Simulation summary

half-Heusler LuNiSb (F-43m) by r²SCAN -> calculated least direct gap 1.28 eV, calculated band gap with spin-orbit coupling 0.29 eV
Na2Cd2F7 (Cmmm) by HSE -> sizes of the largest moments within atomic spheres (F) 0.15 μB
CrVSbO8 (C2221) by r2SCAN+rVV10 -> density 3.35 g/cm³, energy above competing phases 85 meV/atom, cohesive energy 4.94 eV/atom
Ca2Ga2O5(010) contacted by NdHg(110) by r2SCAN+rVV10 with HSE06 band edges (remark: this method failed a lab check: a barrier's change between two metals on one substrate; 4f levels left out) -> electron barrier 0.343 eV, hole barrier 3.66 eV
ScHfPt4In2 (No. 187), neutral In on the Pt site (next to 1 Hf, 3 In, 4 Pt and 3 Sc), 32-atom cell, from the pure elements by GAM (remark: doubtful: it includes the strain energy of another functional's geometry) -> defect formation energy 1.30 eV
ordered Hf0.25Zr0.75Sb (No. 146) by r²SCAN -> energy of formation -0.76 eV per atom
Ag3Zn3Al (P63/m) by r²SCAN (remark: metallic, and in good metals electrons carry most of the heat) -> bulk over shear modulus 2.95, longitudinal sound speed 4.28 km/s, transverse sound speed 2.07 km/s, mean sound speed 2.32 km/s, Debye temperature 277 K, minimum lattice thermal conductivity 0.75 W/(m K)
MgBeGe2As4 (No. 82) by GGA-PBEsol -> lowest optical phonon at the zone centre (negative if imaginary) 74.09 cm⁻¹
NiTeSe3 (No. 12) by r²SCAN -> volume 24.0 Å³ per atom
c-silicon, C–Te defect pair (C(i)–Te(Si)) by HSE (remark: the host may rearrange around Te_Si–C_i(+1)) -> net spin moment (charge +1) 1 μB
β-AlGaO3–β-(AlxGa1−x)2O3 (x = 0.25) heterointerface, pseudomorphic on β-Ga2O3(001) by a dielectric-dependent hybrid + SOC -> electron barrier from the first layer into the second -0.494 eV, calculated first layer's gap 6.04 eV, calculated second layer's gap 5.39 eV
Cs2LiScBi2 (No. 72) by r2SCAN+rVV10 -> field gradient Vzz (Cs) -0.76 ×10²¹ V/m², field gradient's asymmetry (Cs) 0.78, quadrupole coupling size (Cs) 0.063 MHz, highest NQR line (Cs) 0.013 MHz, field gradient Vzz (Li) 0.076 ×10²¹ V/m², field gradient's asymmetry (Li) 0.71
Co2NiCu6 (P-3m1) by r²SCAN -> volume 11.2 Å³ per atom
Rb6MgBr8 (No. 225) by r2SCAN+rVV10 -> distance to the next valence band 0.00 eV
Be2Te7Cl6 (No. 58), interstitial H atom by r2SCAN+rVV10 with HSE06 band edges -> zero phonon line (hole capture at charge 0) 0.98 eV, relaxation energy (hole capture at charge 0) 0.55 eV, mean phonon energy (hole capture at charge 0) 13 meV, lower bound on the Huang Rhys factor (hole capture at charge 0) 41.2, classical barrier to nonradiative capture (hole capture at charge 0) 0.08 eV, emission peak if radiative (hole capture at charge 0) 0.43 eV
Sc3PtGa2 (No. 123) by r²SCAN -> interband ε2 (3 eV) 13, interband ε2 (5 eV) 12
SrPt4In6 (No. 121) by r²SCAN (remark: metallic, and in good metals electrons carry most of the heat) -> bulk over shear modulus 2.14, longitudinal sound speed 3.98 km/s, transverse sound speed 2.13 km/s, mean sound speed 2.38 km/s, Debye temperature 251 K, minimum lattice thermal conductivity 0.57 W/(m K)
BaSnNb2O8 (No. 2), neutral Nb vacancy, 36-atom cell, from the pure elements by MACE-MPA-0 (machine-learned potential) -> defect formation energy 11.87 eV
MnHfO4 (P2/c) by r2SCAN+U -> elastic constant (C44) 38.1 GPa, elastic constant (C55) 106 GPa, elastic constant (C66) 124 GPa, elastic constant (C15) -13.8 GPa, elastic constant (C25) -97.0 GPa, elastic constant (C35) -41.1 GPa
Ag2OF3 (No. 2) by r2SCAN+rVV10 shifted to the HSE06 gap -> refractive index at 589 nm (at 35° from b) 1.75, refractive index at 589 nm (at 18° from c) 2.56, refractive index at 589 nm (at 4° from a) 5.95
amorphous Al64B23Si13 oxide by r²SCAN (remark: a learned potential made the glass) -> static dielectric constant 6.710
TiTa3O6 (No. 148), at 300 K by r2SCAN+U -> median free path (heat carriers) 130 nm, median speed (heat carriers) 3.1 km/s, median lifetime (heat carriers) 36 ps
V2WO6 (No. 136), at 300 K by r2SCAN+U -> median free path (heat carriers) 32 nm, median speed (heat carriers) 3.5 km/s, median lifetime (heat carriers) 8.3 ps
V2Ru5P (No. 55) by r²SCAN -> states at the Fermi level per eV per atom of its element (V 3d) 0.33, states at the Fermi level per eV per atom of its element (Ru 4d) 0.38, states at the Fermi level per eV per atom of its element (P 3p) 0.038